At the MACE-MPA-0 (machine-learned potential) level, Ti5In11 (space group P4mm, No. 99) shows a unit-cell volume (Z = 1) of 331.9 Å³ and a volume per atom of 20.75 Å³. According to revTPSS, W2MoNi (space group P4/mmm, No. 123) has a unit-cell volume (Z = 1) of 56.88 Å³. At the r2SCAN meta-GGA level, Pd3AuBi2Sb6 (space group R-3, No. 148) shows a unit-cell volume (hexagonal axes) of 876.1 Å³ and a number of atoms in the cell of 36. At the DFT (PBEsol) level, Cs2NaAlCl6 (space group Fm-3m, No. 225) shows a unit-cell volume of 1063 Å³ and a number of formula units Z of 4. At the DFT-LDA level, GeSi6C (space group P3m1, No. 156) shows a unit-cell volume of 141.7 Å³ and a number of formula units Z of 1. At the GFN1-xTB (tight binding) level, HfSi5N8 (space group Pm, No. 6) shows a unit-cell volume (14 atoms) of 168.4 Å³. At the r2SCAN meta-GGA level, SnSiGeO6 (space group P1, No. 1) shows a unit-cell volume (9 atoms) of 129.2 Å³. At the DFT (PBE) level, TaVCN (space group Cm, No. 8) shows a unit-cell volume of 163.0 Å³ and a number of atoms in the cell of 16. According to PET-OMat-S (machine-learned potential), Cs2VF2I4 (space group I4/mmm, No. 139) has a unit-cell volume (18 atoms) of 779.1 Å³. According to r2SCAN meta-GGA, K2PtO2 (space group Immm) has a unit-cell volume of 164.0 Å³, a number of formula units Z of 2 and a volume per atom of 16.40 Å³. At the r2SCAN meta-GGA level, potarite (PdHg) shows a unit-cell volume of 35.38 Å³ and a number of atoms in the cell of 2. According to r2SCAN meta-GGA, La6GeSe5 (space group C2/m, No. 12) has a unit-cell volume of 696.2 Å³ and a number of atoms in the cell of 24. According to r2SCAN meta-GGA, Hf3ZrO8 (space group P1, No. 1) has a unit-cell volume of 134.3 Å³, a number of formula units Z of 1 and a volume per atom of 11.19 Å³. According to vdW-DF3-opt1, SrCuSi (space group P63/mmc, No. 194) has a unit-cell volume (6 atoms) of 132.5 Å³. At the DFT (PBEsol) level, Hf2FeIr3 (space group Cmmm, No. 65) shows a unit-cell volume (Z = 2) of 184.4 Å³. According to r2SCAN meta-GGA, MgHfIrZn (space group F-43m, No. 216) has a unit-cell volume of 264.0 Å³, a number of atoms in the cell of 16 and a volume per atom of 16.50 Å³.